GGA-PBEsol predicts that Ni1 Ru3 Si4 [R3, no. 146] has a volume of the conventional unit cell (hexagonal axes, Z = 3) of 299.0 Å³.
r²SCAN predicts that Mg1 Pt5 Si1 [P4/mmm, no. 123] has a volume of the conventional unit cell of 107.5 Å³ and a number of formula units Z of 1.
GFN1-xTB (tight binding) predicts that C1 N2 Ti3 [P-3m1, no. 164] has a unit cell volume (Z = 1) of 56.52 Å³.
r²SCANh predicts that Bi24InGa7O48 [Cm] has a cell volume (160 atoms) of 2490 Å³.
r²SCAN predicts that Ga1 N2 Ti4 [Cmcm, no. 63] has a volume of the conventional unit cell of 345.8 Å³ and a number of atoms in the cell of 28.
r²SCAN+rVV10 predicts that As1 Mg1 Rb1 [P-6m2, no. 187] has a conventional cell volume of 95.04 Å³ and a number of atoms in the cell of 3.
HSE predicts that Cs2Te (cesium telluride) [Fm-3m, no. 225] has a cell volume of 719.9 Å³, a number of atoms in the cell of 12 and a volume per atom of 59.99 Å³.
r²SCAN+SOC gives GaIn3P2Sb2 [Amm2] a conventional cell volume of 459.1 Å³, a number of formula units Z of 2 and a volume per atom of 28.69 Å³.
r²SCAN+D3(BJ) predicts that Pt1 S4 Se2 Ti2 [P3m1, no. 156] has a cell volume V of 181.2 Å³ and a number of atoms in the cell of 9.
DFT-LDA gives S1 Sn1 Te1 [P3m1, no. 156] a unit-cell volume (Z = 1) of 76.95 Å³.
r²SCAN+rVV10 gives Cu1 Ge2 In1 P4 [P-42c, no. 112] a conventional cell volume of 327.7 Å³ and a number of formula units Z of 2.
rigid-ion Morse (force field) gives Ca1 O2 Zn1 [I4_1/amd, no. 141] a unit cell volume (16 atoms) of 185.2 Å³.
HISS predicts that BaIrCu2 [R-3m] has a volume of the unit cell (hexagonal axes) of 259.3 Å³ and a number of formula units Z of 3.
vdW-DF2 predicts that As3 Ga1 In4 Sb2 [R3m, no. 160] has a volume of the conventional unit cell (hexagonal axes) of 1022 Å³ and a number of atoms in the cell of 30.
DFT-LDA predicts that Hf2 Se1 Te1 [Pc, no. 7] has a cell volume of 165.2 Å³, a number of atoms in the cell of 8 and a volume per atom of 20.65 Å³.
r²SCAN gives Ir3 O14 Pb4 Pt1 [C2/m, no. 12] a volume of the unit cell (Z = 2) of 552.6 Å³ and a volume per atom of 12.56 Å³.